| Formula | Symmetry | Method | Result |
|---|---|---|---|
| PtPdGeSi | Pm | DFT (PBEsol) | volume of the conventional unit cell 123.1 Å³; number of formula units Z 2 |
| LuBi | Pm-3m | SCAN | volume of the conventional unit cell (Z = 1) 53.86 Å³; volume per atom 26.93 Å³ |
| WRe2C | P63/mmc | r2SCAN meta-GGA | volume of the conventional unit cell (8 atoms) 102.3 Å³ |
| PdIn2Br4Cl2 | I4/mmm | r²SCAN-L | volume of the conventional unit cell 511.7 Å³; number of formula units Z 2 |
| Li2RhIn | F-43m | r2SCAN meta-GGA | volume of the conventional unit cell 246.2 Å³; number of formula units Z 4 |
| Ba3SnTi2O9 | P-3m1 | rigid-ion Morse (force field) | volume of the conventional unit cell 198.1 Å³; number of formula units Z 1 |
| SrCd2SbBi | Cm | r2SCAN meta-GGA | volume of the conventional unit cell (10 atoms) 317.5 Å³ |
| HfTiN2Se | C2/m | r2SCAN meta-GGA | volume of the conventional unit cell 280.2 Å³; number of formula units Z 4; volume per atom 14.01 Å³ |
| Ca2MnVO6 | I4/mmm | PBE+U | volume of the conventional unit cell (Z = 2) 229.0 Å³; volume per atom 11.45 Å³ |
| Na4Ag3Al10Si4 | P4/nmm | r2SCAN meta-GGA | volume of the conventional unit cell (42 atoms) 801.4 Å³; volume per atom 19.08 Å³ |
| VBO4 | C2/c | r2SCAN meta-GGA | volume of the conventional unit cell 1207 Å³; number of formula units Z 16; volume per atom 12.57 Å³ |
| AgNbO3 | R-3 | DFT (PBEsol) | volume of the conventional unit cell (hexagonal axes, 30 atoms) 394.6 Å³ |